{"formula": "In2TeSe", "sg": "R-3m, no. 166", "xc": "r2SCAN", "volume of the conventional unit cell (hexagonal axes) [Å³]": 332.4, "number of formula units Z": 3}
{"formula": "HgZn2SSe2", "sg": "I-4m2, no. 119", "xc": "PBE", "volume of the conventional unit cell [Å³]": 294.3, "number of atoms in the cell": 12}
{"formula": "cesium gold bromide Cs2AuBr", "sg": "R3m, no. 160", "xc": "r2SCAN", "volume of the conventional unit cell (hexagonal axes) [Å³]": 580.6, "number of atoms in the cell": 12}
{"formula": "lithium lanthanum vanadium oxide LiLaV2O7", "sg": "I-4m2, no. 119", "xc": "PET-OMat-S (machine-learned potential)", "volume of the conventional unit cell (Z = 2) [Å³]": 269.2, "volume per atom [Å³]": 12.24}
{"formula": "La2Cu3Ga intermetallic", "sg": "Pmm2, no. 25", "xc": "r2SCAN", "volume of the conventional unit cell (Z = 1) [Å³]": 128.2, "volume per atom [Å³]": 21.36}
{"formula": "BaLa2SnO6", "sg": "R3", "xc": "PBEsol", "volume of the conventional unit cell (hexagonal axes, 30 atoms) [Å³]": 498.4}
{"formula": "ReO3-type tungsten trioxide", "xc": "PBEsol", "volume of the conventional unit cell [Å³]": 55.21, "number of formula units Z": 1, "volume per atom [Å³]": 13.80}
{"formula": "gallium silicide GaSi3", "sg": "P-3m1, no. 164", "xc": "r2SCAN", "volume of the conventional unit cell (16 atoms) [Å³]": 325.3}
{"formula": "rubidium tin indium fluoride RbSnInF6", "sg": "P1, no. 1", "xc": "PET-MAD-S 1.6 (machine-learned potential)", "remark": "doubtful", "volume of the conventional unit cell (9 atoms) [Å³]": 154.4}
{"formula": "indium gallium aluminum antimonide InGa2AlSb4", "sg": "P-42m, no. 111", "xc": "r2SCAN", "volume of the conventional unit cell [Å³]": 244.4, "number of formula units Z": 1}
{"formula": "tetragonal BaNi2As2", "sg": "I4/mmm, no. 139", "xc": "PET-OMat-S (machine-learned potential)", "volume of the conventional unit cell [Å³]": 203.2, "number of formula units Z": 2}
{"formula": "cobalt indium germanide Co3In2Ge", "sg": "Cmmm, no. 65", "xc": "r2SCAN+rVV10", "volume of the conventional unit cell [Å³]": 164.5, "number of atoms in the cell": 12}
{"formula": "barium gold silver arsenide Ba2AuAgAs2", "sg": "Amm2, no. 38", "xc": "LDA", "volume of the conventional unit cell [Å³]": 310.2, "number of atoms in the cell": 12}
{"formula": "cadmium zinc telluride CdZn2Te3", "sg": "P3m1, no. 156", "xc": "HSE06", "volume of the conventional unit cell (Z = 1) [Å³]": 186.4}
{"formula": "strontium selenide Sr2Se3", "sg": "P-1, no. 2", "xc": "r2SCAN+D3(BJ)", "volume of the conventional unit cell [Å³]": 148.3, "number of formula units Z": 1, "volume per atom [Å³]": 29.65}
{"formula": "TiSnSi2O8", "sg": "Pmmm, no. 47", "xc": "PBEsol", "volume of the conventional unit cell [Å³]": 116.2, "number of atoms in the cell": 12, "volume per atom [Å³]": 9.687}
{"formula": "dysprosium thulium silver selenide DyTmAg2Se4", "sg": "Cmm2, no. 35", "xc": "r2SCAN", "volume of the conventional unit cell [Å³]": 384.8, "number of atoms in the cell": 16}
{"formula": "vanadium ruthenium phosphide VRuP", "sg": "F-43m, no. 216", "xc": "PBEsol", "volume of the conventional unit cell [Å³]": 173.9, "number of formula units Z": 4, "volume per atom [Å³]": 14.50}
{"formula": "Cu2HgSiS4", "sg": "Pmn21, no. 31", "xc": "r2SCAN", "volume of the conventional unit cell [Å³]": 306.9, "number of atoms in the cell": 16}
{"formula": "B2NP", "sg": "R3m, no. 160", "xc": "GFN1-xTB (tight binding)", "volume of the conventional unit cell (hexagonal axes, 24 atoms) [Å³]": 213.6, "volume per atom [Å³]": 8.901}
{"formula": "diaspore-type HScO2", "xc": "MACE-MPA-0 (machine-learned potential)", "volume of the conventional unit cell [Å³]": 160.3, "number of formula units Z": 4}
{"formula": "calcium magnesium telluride CaMg2Te3", "sg": "Pnma, no. 62", "xc": "r2SCAN", "volume of the conventional unit cell [Å³]": 800.6, "number of atoms in the cell": 24}
{"formula": "europium iron hydride Eu2FeH6", "sg": "Fm-3m, no. 225", "xc": "HSE06", "volume of the conventional unit cell [Å³]": 393.2, "number of atoms in the cell": 36, "volume per atom [Å³]": 10.92}
{"formula": "cobalt technetium iodide CoTcI6", "sg": "R3, no. 146", "xc": "r2SCAN+U+rVV10", "volume of the conventional unit cell (hexagonal axes) [Å³]": 828.2, "number of atoms in the cell": 24, "volume per atom [Å³]": 34.51}
{"formula": "rock salt tantalum carbide", "xc": "PBE", "volume of the conventional unit cell [Å³]": 89.86, "number of atoms in the cell": 8, "volume per atom [Å³]": 11.23}
{"formula": "AgCu2Ga intermetallic", "sg": "P4/mmm, no. 123", "xc": "PBEsol", "volume of the conventional unit cell [Å³]": 54.07, "number of atoms in the cell": 4, "volume per atom [Å³]": 13.52}
{"formula": "Ba4Cu8SnBiAs6", "sg": "I-42m, no. 121", "xc": "GAM", "volume of the conventional unit cell [Å³]": 909.4, "number of atoms in the cell": 40}
{"formula": "Hg3S2Se", "sg": "R3, no. 146", "xc": "r2SCAN", "volume of the conventional unit cell (hexagonal axes, Z = 6) [Å³]": 983.3}
{"formula": "indium gallium aluminum nitride InGaAlN3", "sg": "Cm, no. 8", "xc": "PBEsol", "volume of the conventional unit cell (12 atoms) [Å³]": 147.1}
{"formula": "MAX-phase V2CGe", "xc": "MS-B86bl", "volume of the conventional unit cell [Å³]": 93.94, "number of formula units Z": 2}
{"formula": "ferric arsenate", "sg": "P-1, no. 2", "xc": "r2SCAN+U", "volume of the conventional unit cell (Z = 2) [Å³]": 164.9, "volume per atom [Å³]": 13.74}
{"formula": "lithium titanium oxide LiTiO3", "sg": "P4mm, no. 99", "xc": "r2SCAN+rVV10", "volume of the conventional unit cell [Å³]": 57.38, "number of atoms in the cell": 5, "volume per atom [Å³]": 11.48}